Computed values

1. CaIrGe2 (space group Immm): r2SCAN 400–700 nm absorption cross section per volume of a sphere in water in the small-particle limit 20 μm²/μm³, 700–1350 nm absorption cross section per volume of a sphere in water in the small-particle limit 7.8 μm²/μm³
2. Y-Cu-Sn compound Y2CuSn6 (space group Cmmm, orthorhombic): r2SCAN 400–700 nm absorption cross section per volume of a sphere in water in the small-particle limit 13 μm²/μm³, 700–1350 nm absorption cross section per volume of a sphere in water in the small-particle limit 3.5 μm²/μm³
3. WPdB (tungsten palladium boride) (space group Cmcm, orthorhombic): r2SCAN 400–700 nm absorption cross section per volume of a sphere in water in the small-particle limit 12 μm²/μm³, 700–1350 nm absorption cross section per volume of a sphere in water in the small-particle limit 3.8 μm²/μm³
4. KMnTe2 (potassium manganese telluride) (space group I-4m2, tetragonal): r²SCAN+rVV10 400–700 nm absorption cross section per volume of a sphere in water in the small-particle limit 5.3 μm²/μm³, 700–1350 nm absorption cross section per volume of a sphere in water in the small-particle limit 24 μm²/μm³
5. Ba-Bi compound BaBi3 (space group Cmcm, orthorhombic): r²SCAN+rVV10 400–700 nm absorption cross section per volume of a sphere in water in the small-particle limit 27 μm²/μm³, 700–1350 nm absorption cross section per volume of a sphere in water in the small-particle limit 3.5 μm²/μm³
6. Y2Ru5B4 (yttrium ruthenium boride) (space group Fmmm, orthorhombic): r2SCAN 400–700 nm absorption cross section per volume of a sphere in water in the small-particle limit 17 μm²/μm³, 700–1350 nm absorption cross section per volume of a sphere in water in the small-particle limit 6.4 μm²/μm³
7. Ba2Sc2Bi2S (barium scandium bismuth sulfide) (space group I4/mmm, tetragonal): r²SCAN+rVV10 400–700 nm absorption cross section per volume of a sphere in water in the small-particle limit 14 μm²/μm³, 700–1350 nm absorption cross section per volume of a sphere in water in the small-particle limit 7.2 μm²/μm³
8. CuAg12Au3 (space group P4/mmm): r2SCAN 400–700 nm absorption cross section per volume of a sphere in water in the small-particle limit 43 μm²/μm³, 700–1350 nm absorption cross section per volume of a sphere in water in the small-particle limit 0.51 μm²/μm³
9. ordered Zr0.2Ti0.8Rh (space group P4/mmm, tetragonal): r2SCAN 400–700 nm absorption cross section per volume of a sphere in water in the small-particle limit 12 μm²/μm³, 700–1350 nm absorption cross section per volume of a sphere in water in the small-particle limit 5.9 μm²/μm³
10. CaSnSe2F (space group P4/nmm, tetragonal): r²SCAN+rVV10 400–700 nm absorption cross section per volume of a sphere in water in the small-particle limit 9.3 μm²/μm³, 700–1350 nm absorption cross section per volume of a sphere in water in the small-particle limit 19 μm²/μm³
11. Cr6AlGe (space group Pm-3): r2SCAN 400–700 nm absorption cross section per volume of a sphere in water in the small-particle limit 9.6 μm²/μm³, 700–1350 nm absorption cross section per volume of a sphere in water in the small-particle limit 3.7 μm²/μm³
12. ScCo6Si6 (space group P6/mmm): r2SCAN 400–700 nm absorption cross section per volume of a sphere in water in the small-particle limit 12 μm²/μm³, 700–1350 nm absorption cross section per volume of a sphere in water in the small-particle limit 4.7 μm²/μm³
13. Sc3Ir2Au (space group P4/mmm): r2SCAN 400–700 nm absorption cross section per volume of a sphere in water in the small-particle limit 23 μm²/μm³, 700–1350 nm absorption cross section per volume of a sphere in water in the small-particle limit 4.9 μm²/μm³
14. LaYSb (space group P4/nmm): r²SCAN+rVV10 400–700 nm absorption cross section per volume of a sphere in water in the small-particle limit 14 μm²/μm³, 700–1350 nm absorption cross section per volume of a sphere in water in the small-particle limit 7.7 μm²/μm³
15. TbFe2Si2 (terbium iron silicide) (space group I4/mmm, tetragonal): r2SCAN 400–700 nm absorption cross section per volume of a sphere in water in the small-particle limit 17 μm²/μm³, 700–1350 nm absorption cross section per volume of a sphere in water in the small-particle limit 6.8 μm²/μm³
16. YMnNiC2 (yttrium manganese nickel carbide) (space group I-4m2, tetragonal): r2SCAN 400–700 nm absorption cross section per volume of a sphere in water in the small-particle limit 19 μm²/μm³, 700–1350 nm absorption cross section per volume of a sphere in water in the small-particle limit 6.3 μm²/μm³
17. Mg-Cu-Al compound Mg14CuAl (space group P-6m2, hexagonal): r2SCAN 400–700 nm absorption cross section per volume of a sphere in water in the small-particle limit 5.1 μm²/μm³, 700–1350 nm absorption cross section per volume of a sphere in water in the small-particle limit 1.3 μm²/μm³
18. La2Pd4AuSi3 (lanthanum palladium gold silicide) (space group P-4m2, tetragonal): r2SCAN 400–700 nm absorption cross section per volume of a sphere in water in the small-particle limit 24 μm²/μm³, 700–1350 nm absorption cross section per volume of a sphere in water in the small-particle limit 6.5 μm²/μm³
19. Sc-Zr-Au-Ga compound ScZrAu2Ga2 (space group P-6m2, hexagonal): r2SCAN 400–700 nm absorption cross section per volume of a sphere in water in the small-particle limit 13 μm²/μm³, 700–1350 nm absorption cross section per volume of a sphere in water in the small-particle limit 5.3 μm²/μm³
20. Ba-Pd-Sn compound Ba3Pd2Sn7 (space group Cmmm, orthorhombic): r2SCAN 400–700 nm absorption cross section per volume of a sphere in water in the small-particle limit 21 μm²/μm³, 700–1350 nm absorption cross section per volume of a sphere in water in the small-particle limit 5.9 μm²/μm³
21. Au2TiAl (space group P4/mmm): r2SCAN 400–700 nm absorption cross section per volume of a sphere in water in the small-particle limit 15 μm²/μm³, 700–1350 nm absorption cross section per volume of a sphere in water in the small-particle limit 6.8 μm²/μm³
22. La-Cu-Ga-Al compound La2CuGa4Al3 (space group P-4m2, tetragonal): r2SCAN 400–700 nm absorption cross section per volume of a sphere in water in the small-particle limit 12 μm²/μm³, 700–1350 nm absorption cross section per volume of a sphere in water in the small-particle limit 4.1 μm²/μm³
23. NiSbTe (space group P21/c, monoclinic): r2SCAN 400–700 nm absorption cross section per volume of a sphere in water in the small-particle limit 13 μm²/μm³, 700–1350 nm absorption cross section per volume of a sphere in water in the small-particle limit 5.2 μm²/μm³
24. BaSrPt2Sn4 (space group Amm2): r2SCAN 400–700 nm absorption cross section per volume of a sphere in water in the small-particle limit 16 μm²/μm³, 700–1350 nm absorption cross section per volume of a sphere in water in the small-particle limit 8.9 μm²/μm³
25. Y3RhPt2Zn2In (space group Amm2, orthorhombic): r2SCAN 400–700 nm absorption cross section per volume of a sphere in water in the small-particle limit 19 μm²/μm³, 700–1350 nm absorption cross section per volume of a sphere in water in the small-particle limit 6.2 μm²/μm³
26. Ta-Nb-Sn compound TaNb2Sn (space group Ama2, orthorhombic): r2SCAN 400–700 nm absorption cross section per volume of a sphere in water in the small-particle limit 11 μm²/μm³, 700–1350 nm absorption cross section per volume of a sphere in water in the small-particle limit 4.3 μm²/μm³
27. La-Au-Zn compound LaAuZn2 (space group F-43m, cubic): r2SCAN 400–700 nm absorption cross section per volume of a sphere in water in the small-particle limit 26 μm²/μm³, 700–1350 nm absorption cross section per volume of a sphere in water in the small-particle limit 2.9 μm²/μm³
28. Cu-Bi compound Cu3Bi (space group Pm-3m, cubic): r2SCAN 400–700 nm absorption cross section per volume of a sphere in water in the small-particle limit 14 μm²/μm³, 700–1350 nm absorption cross section per volume of a sphere in water in the small-particle limit 5.4 μm²/μm³